Computed values

Within PBEsol+DMFT, B2MoNb (space group Amm2) is found to have an electronic heat capacity coefficient γ of 4.256 mJ/(mol K²).
IrMgPtTi (space group I-4m2) was studied in PBEsol+DMFT, where its electronic heat capacity coefficient γ equals 2.852 mJ/(mol K²).
Al5CuLaPt (space group Imm2) was studied in r²SCAN, where its energy above hull equals 18 meV/atom, its cohesive energy equals 4.63 eV/atom, its states at Fermi level equals 0.31 per eV per atom, its unenhanced Sommerfeld coefficient equals 5.84 mJ/(mol K²), its density equals 6.10 g/cm³ and its formation energy with spin-orbit coupling equals -0.691 eV/atom.
O3ScV (space group R-3) was studied in r2SCAN+U, where its isochoric heat capacity (50 K) equals 6.0 J/(mol K), its isochoric heat capacity (100 K) equals 29.5 J/(mol K), its isochoric heat capacity (200 K) equals 73.0 J/(mol K), its isochoric heat capacity (298 K) equals 95.0 J/(mol K), its isochoric heat capacity (600 K) equals 116.0 J/(mol K) and its isochoric heat capacity (1000 K) equals 121.5 J/(mol K).
Sr2MnRh4Sn3 (space group P-4m2) was studied in r²SCAN, where its energy above hull equals 28 meV/atom, its cohesive energy equals 4.47 eV/atom, its states at Fermi level equals 0.43 per eV per atom, its unenhanced Sommerfeld coefficient equals 10.2 mJ/(mol K²), its density equals 7.70 g/cm³ and its formation energy with spin-orbit coupling equals -0.627 eV/atom.
Within r2SCAN, harmonic, at constant volume, corundum-type Mg4Ta2O9 (space group P-3c1) (element: Mg) is found to have a harmonic heat capacity at 298 K by r2SCAN of 276 J/(mol K).
NbPSiW (space group Imm2) was studied in PBEsol+DMFT, where its electronic heat capacity coefficient γ equals 1.308 mJ/(mol K²).
CrHf4 (space group I4/m) was studied in PBEsol+DMFT, where its electronic heat capacity coefficient γ equals 17.770 mJ/(mol K²).